DFT results

[DFT-r2SCAN] CdInPS (space group R3m): mean atomic volume = 26 Å³/atom
[r2SCAN+rVV10] CaLaRh (space group P3m1): unscreened plasma frequency = 1.76 eV, r.m.s. Fermi speed = 3.59 ×10⁵ m/s, λ × ρ0 = 61.2 ×10⁻¹⁶ Ω m², plasma frequency along the direction where it is lowest = 1.72 eV, largest intraband plasma frequency = 1.83 eV, resistivity–mean free path product along the best axis = 53.6 ×10⁻¹⁶ Ω m²
[rVV10] orthorhombic I (space group Cmce): longitudinal velocity of sound = 2.38 km s⁻¹, shear sound velocity = 1.34 km s⁻¹, Debye temperature = 115 K [measured: Debye temperature 106 K (calorimetric, heat capacity Debye fit)]
[DFT-r2SCAN] Sr2RhZrO6 (space group P-1): mean net atomic charge of Sr from Bader analysis = 1.63 e, mean net atomic charge of Rh from Bader analysis = 1.66 e, mean net atomic charge of Zr from Bader analysis = 2.59 e, mean net atomic charge of O from Bader analysis = -1.25 e
[DFT-r2SCAN] SrScSn (space group P4/nmm), 119Sn Mössbauer spectrum: Sn isomer shift δ (vs. CaSnO3 or SnO2) = 1.75 mm/s, tin quadrupole splitting Δ = -0.31 mm/s, Sn-site Vzz = 3.74 ×10²¹ V/m², EFG asymmetry parameter η at the Sn site = 0.00
[r2SCAN+U] NiCoMnF6 (space group P4_2nm), calculated at 300 K: lattice thermal conductivity = 7.7 W/(m·K), κL (isotopically pure) = 7.8 W/(m·K), lattice thermal conductivity including grain-boundary scattering (100 nm grains) = 5.9 W/(m·K), lattice component of thermal diffusivity = 2.6 mm²/s, isochoric heat capacity per unit volume = 2.97 MJ/(m³ K), anharmonic phonon linewidth as a percentage of phonon frequency (weighted by heat capacity) = 2.3
[r2SCAN+SOC] HoCuPb (space group P6_3mc), electrons (remark: The undoped crystal's own electrons and holes change the coefficient by 10 μV/K or more up to 10²¹ per cm³ at 300 K, up to 10²¹ at 600 K and up to 10²¹ at 900 K, and the second set's often at heavier doping and lower temperature too. Those values hang on the overlap, and on giving electrons and holes the same relaxation time. r2SCAN can close a real gap. In the DFT code and without spin-orbit coupling, HSE06 gives these bands no gap): absolute Seebeck coefficient S(T = 600 K) at doping level N = 1e+18 cm⁻³ = -27 uV/K, absolute Seebeck coefficient S(T = 600 K) at doping level N = 1e+19 cm⁻³ = -27 uV/K, absolute Seebeck coefficient S(T = 600 K) at doping level N = 1e+20 cm⁻³ = -27 uV/K, absolute Seebeck coefficient S(T = 600 K) at doping level N = 1e+21 cm⁻³ = -28 uV/K
[r2SCAN+U+rVV10] NiTeF2 (space group R-3m): average volume of nickel atoms by Bader partitioning = 9.5 Å^3, average volume of tellurium atoms by Bader partitioning = 36.1 Å^3, average volume of fluorine atoms by Bader partitioning = 14.4 Å^3
[HSE06+D3] ordered GaSe0.5S0.5 (space group R3m), R3m ordered phase, 50% dissimilar pairs: ΔE relative to the P2/m configuration = 2.081 meV atom⁻¹
[BEEF-vdW] Mg6MnO8 (space group Fm-3m), -0.5% uniaxial strain along [001]: highest spin moment of any atom = 2.814 μB, strain energy per atom = 0.201 meV atom⁻¹, uniaxial normal stress (compression negative) = -1.055 GPa
[WC] NiSb4Te7 (space group P-3m1), pressure: 8 GPa (remark: doubtful: the average over energy may be far from the value at the Fermi level itself, and can even change the other way): near-Fermi-level density of states (DOS, window half-width ≈ 0.4 eV) = 0.447 states/eV per atom
[r2SCAN+SOC] C10H8N2S2 (space group C222_1): VB spin splitting = 0.00 meV, spin splitting ΔCB = 0.00 meV
[r2SCAN+U] BaCe2O4 (space group Pnma): single-crystal elastic constant C44 = 48.7 GPa, single-crystal elastic constant C55 = 41.9 GPa, single-crystal elastic constant C66 = 40.6 GPa
[DFT-HSE06] AlB4N5 (space group R3m), +1% (0001) biaxial strain, out-of-plane dimension fixed: calculated VBM–CBM gap = 4.4 eV
[r2SCAN+rVV10] D0a Cu3Al(100)/hexagonal AuSn(0001) stack: shortest distance across the interface = 2.53 Å
[r2SCAN+rVV10] cubic MgAg(111)/rhombohedral NaYS2(0001) stack: shortest distance across the interface = 2.58 Å, interfacial dipole energy = 2.60 eV